Calculated properties

## AgCu₂PS₄ (110) [Pmn2₁]/ScAlN₂ (100) [Pmc2₁] [wurtzite (11-20)] junction
r2SCAN+rVV10 with HSE06 band edges results
valence offset (film less substrate): -0.24 eV
conduction offset (film less substrate): -1.96 eV

## ZnO (10-10) [P6₃mc]/SiC (110) [F-43m] junction, lattice match 3
r2SCAN+rVV10 with HSE06 band edges results
valence offset (film less substrate): -1.71 eV
conduction offset (film less substrate): -1.41 eV
experiment: the interface of SiC with ZnO (wurtzite): valence band offset 1.38 eV (in size, film, on 6H-SiC, type-II, XPS), conduction band offset 1.01 eV (in size, film, on 6H-SiC, type-II, XPS)

## Li₂S (111) [Fm-3m]/GaAs (111)B [F-43m] junction, lattice match 2
r2SCAN+rVV10 with HSE06 band edges results
valence offset (film less substrate): -1.74 eV
conduction offset (film less substrate): 1.28 eV

## Nb₂O₅ (111) [C2/c]/ScTaO₄ (010) [P2/c] junction
r2SCAN+rVV10 with HSE06 band edges results
valence offset (film less substrate): 0.09 eV
conduction offset (film less substrate): -1.59 eV

## F-43m CdS(100) on Cmcm Sr3Sn2O7(100)
r2SCAN+rVV10 with HSE06 band edges results
valence offset (film less substrate): 0.87 eV
conduction offset (film less substrate): -1.15 eV

## F-43m LiAlGe(110) on I-42d CuInSe2(110)
r2SCAN+rVV10 with HSE06 band edges results
valence offset (film less substrate): 1.17 eV
conduction offset (film less substrate): 0.749 eV

## Pnma CaZrO3(010) on Amm2 BaTiO3(100)
r2SCAN+rVV10 with HSE06 band edges results
valence offset (film less substrate): -0.432 eV
conduction offset (film less substrate): 1.69 eV

## Pm-3m Sr3BiN(110) on Fm-3m KCl(110), fit 2
r2SCAN+rVV10 with HSE06 band edges results
valence offset (film less substrate): 5.37 eV
conduction offset (film less substrate): -0.500 eV

## C2/c Nb2O5(001) on P42/mnm SnO2(100), fit 2
r2SCAN+rVV10 with HSE06 band edges results
valence offset (film less substrate): 0.588 eV
conduction offset (film less substrate): 1.84 eV

## TlAlF₄ (001) [P4/mmm]/AlN (11-20) [P6₃mc] junction
r2SCAN+rVV10 with HSE06 band edges results
valence offset (film less substrate): -0.44 eV
conduction offset (film less substrate): -0.82 eV

## P63/m AcCl3(10-10) on P63/m PrBr3(10-10)
r2SCAN+rVV10 with HSE06 band edges results
remark: 4f levels left out
valence offset (film less substrate): -1.09 eV
conduction offset (film less substrate): 0.88 eV

## Fm-3m CaSe(100) on I4/m Ba2CaWO6(001)
r2SCAN+rVV10 with HSE06 band edges results
valence offset (film less substrate): 2.28 eV
conduction offset (film less substrate): 0.883 eV

## YNbO₄ (22-1) [C2/c]/CaF₂ (111) [Fm-3m] junction
r2SCAN+rVV10 with HSE06 band edges results
valence offset (film less substrate): 1.56 eV
conduction offset (film less substrate): -2.75 eV

## I41/a CaMoO4(001) on Pnma LaBO3(101)
r2SCAN+rVV10 with HSE06 band edges results
valence offset (film less substrate): -0.53 eV
conduction offset (film less substrate): -2.44 eV

## Rb₂Se₃ (010) [Cmc2₁]/MgGeP₂ (001) [I-42d] junction
r2SCAN+rVV10 with HSE06 band edges results
valence offset (film less substrate): -0.24 eV
conduction offset (film less substrate): -0.79 eV

## Zn₂SnO₄ (001) [Imma] [spinel (100)]/AgCl (100) [Fm-3m] junction
r2SCAN+rVV10 with HSE06 band edges results
valence offset (film less substrate): -1.05 eV
conduction offset (film less substrate): -0.589 eV

## SrWO₄ (001) [I4₁/a]/Ta₃N₅ (110) [Cmcm] junction
r2SCAN+rVV10 with HSE06 band edges results
valence offset (film less substrate): -2.69 eV
conduction offset (film less substrate): 1.03 eV

## BeTe (110) [F-43m]/CuGaSe₂ (110) [I-42d] junction
r2SCAN+rVV10 with HSE06 band edges results
valence offset (film less substrate): 0.197 eV
conduction offset (film less substrate): 1.22 eV

## LiZnN (110) [F-43m]/Ca₃AsN (100) [Pnma] junction
r2SCAN+rVV10 with HSE06 band edges results
valence offset (film less substrate): -0.322 eV
conduction offset (film less substrate): -0.0531 eV

## Ba₂OTe (001) [P4/nmm]/CaPtO₃ (110) [Cmcm] junction
r2SCAN+rVV10 with HSE06 band edges results
valence offset (film less substrate): 0.97 eV
conduction offset (film less substrate): 0.27 eV

## RbPrSe₂ (0001) [R-3m]/SrCaSn (001) [Pnma] junction
r2SCAN+rVV10 with HSE06 band edges results
remark: 4f levels left out
valence offset (film less substrate): -2.52 eV
conduction offset (film less substrate): -0.62 eV

## GeAsSe (001) [Pnna]/BiVO₄ (010) [C2/c] junction
r2SCAN+rVV10 with HSE06 band edges results
valence offset (film less substrate): 1.40 eV
conduction offset (film less substrate): 0.541 eV

## KPrO₂ (10-14) [R-3m]/ZnS (110) [F-43m] junction
r2SCAN+rVV10 with HSE06 band edges results
remark: 4f levels left out
valence offset (film less substrate): -0.901 eV
conduction offset (film less substrate): 0.719 eV

## Bi₂Te₂Se (0001) [R-3m]/Ga₄GeO₈ (20-1) [C2/m] junction
r2SCAN+rVV10 with HSE06 band edges results
valence offset (film less substrate): 4.18 eV

## RbAlF₄ (100) [P4/mbm]/Ba₂TiSi₂O₈ (110) [P4bm] junction
r2SCAN+rVV10 with HSE06 band edges results
valence offset (film less substrate): -2.49 eV
conduction offset (film less substrate): 1.31 eV

## I4/mmm XeF2(101) on R-3m Ba3Nb2O8(01-12)
r2SCAN+rVV10 with HSE06 band edges results
valence offset (film less substrate): -1.52 eV
conduction offset (film less substrate): -3.83 eV

## SrTiO₃ (110) [Pm-3m]/B₆As (01-12) [R-3m] junction
r2SCAN+rVV10 with HSE06 band edges results
valence offset (film less substrate): -1.94 eV
conduction offset (film less substrate): -1.99 eV

## C2/m Y2Si2O7(010) on P42/mnm SnO2(110)
r2SCAN+rVV10 with HSE06 band edges results
valence offset (film less substrate): 0.370 eV
conduction offset (film less substrate): 4.14 eV

## P3221 SiO2(10-10) on Pnnm FeAs2(010)
r2SCAN+rVV10 with HSE06 band edges results
valence offset (film less substrate): -3.05 eV
conduction offset (film less substrate): 3.49 eV

## GaAs (110) [F-43m]/CaHCl (001) [P4/nmm] junction
r2SCAN+rVV10 with HSE06 band edges results
valence offset (film less substrate): 1.90 eV
conduction offset (film less substrate): -1.72 eV

## Fd-3m MgSc2S4(110) on Pnma GeSe(001)
r2SCAN+rVV10 with HSE06 band edges results
valence offset (film less substrate): -1.68 eV
conduction offset (film less substrate): -0.40 eV

## LiI (100) [Fm-3m]/ScAuSn (100) [F-43m] junction
r2SCAN+rVV10 with HSE06 band edges results
valence offset (film less substrate): -2.97 eV
conduction offset (film less substrate): 1.84 eV